| Formula | Symmetry | Case | Method | Remark | Result |
|---|---|---|---|---|---|
| LiNbO3-type PbZnO3 | #161 | - | r²SCAN | - | n-type DOS effective mass 0.18 m_0; 300 K effective density of conduction-band states NC 1.9e+18 per cm³; gap to the next-higher conduction band 3.40 eV; mh* 2.5 m_0; mdh* 6.9 m_0; valence band effective density of states Nv at 300 K 4.5e+20 per cm³ |
| K3Au3Sb2 | R-3m | Tb on Au's site, in the growth that favours it most | r²SCAN+rVV10 with HSE06 band edges | - | defect formation energy E^f for a mid-gap Fermi level 2.41 eV |
| bixbyite yttria | - | interstitial carbon diffusion, -2 charge state | HSE | this method missed its lab check | ΔEm ([0 1 0] direction) 1.78 eV |
| intermetallic Pd2Zn3Al2 | #12 | - | r²SCAN | - | average volume of palladium atoms by Bader partitioning 21.2 Å³; average volume of zinc atoms by Bader partitioning 13.2 Å³; average volume of aluminum atoms by Bader partitioning 8.4 Å³ |